Computed values

crystal	space group	theory	remark	net magnetic moment [μB/formula unit]
Er$_2$AuCl$_7$	No. 5	vdW-DF3-opt2	4f moments left out	0.00
SrFeCO$_2$	No. 123	vdW-DF-C09	another spin order may be lower	1.68
Fe$_{13}$Co$_3$	No. 123	r2SCAN	-	39.7
NaLi2CrF6	R-3	WC	another spin order may be lower	3.0
CrPd$_{12}$Zn$_3$	No. 123	PBEsol	other calculations of this phase find no net moment	2.33
EuSiF$_6$	No. 132	r2SCAN+rVV10	the magnetic order is undecided	7.00
TaIr	Pmma	r2SCAN	-	0.00
Ta$_2$Ru$_3$	No. 139	r2SCAN	-	0.48
SrAgCuSiTe4	I-4	HSE06+D3	-	0.00
Mn6PtAl	Pm-3	r2SCAN+SOC	another spin order may be lower	22.68
MnPt$_6$Ni	No. 123	r2SCAN	other calculations of this phase find no net moment	6.40
CsMn6Ir4As2	I4/mmm	r2SCAN	-	0.00
Y$_4$TeS$_2$	No. 166	r2SCAN+D4	the magnetic order is undecided	0.23
beta-Ni$_2$P$_2$O$_7$	-	BEEF-vdW	not the ground state	4.00
Ba$_2$VSeS$_4$	No. 2	r2SCAN+rVV10	-	0.00
beta-Cu2V2O7	C2/c	r2SCAN+rVV10	not the ground state	2.00
Sr2LaRuO6	P-1	PBEsol	not the ground state	3.0
MnRhTe	No. 216	PBEsol+SOC	-	4.00
Hf$_2$(BO$_4$)(AsO$_4$)	No. 82	r2SCAN	-	0.00
SmThGe$_2$	No. 38	r2SCAN	4f moments left out	0.00
BaPbBr$_4$	No. 150	r2SCAN+rVV10	-	0.00
KEuPSe$_4$	No. 11	PBE+D3	in its own antiferromagnetic order	0.00
AgMn$_2$GaTe$_4$	No. 121	r2SCAN	not the ground state	10.0
Mn$_4$FeIr$_3$	No. 139	PBEsol	another spin order may be lower	14.78
Mg$_5$Sn$_3$Ge$_2$P$_{10}$	No. 33	r2SCAN	-	0.00
Zr$_2$Ge$_2$SbTe	No. 99	r2SCAN+rVV10	-	0.00
K$_2$RuBr$_6$	No. 139	r2SCAN	-	0.00
CoAs	No. 62	LDA	-	0.10
Co$_2$CrO$_5$	No. 15	r2SCAN+U	-	0.00
Dy$_2$MnPdO$_6$	No. 14	r2SCAN+U	4f moments left out	0.00
NaFeO6I	P312	LDA+U	-	2.00
SiPCl	P3m1	r2SCAN+D4	-	0.00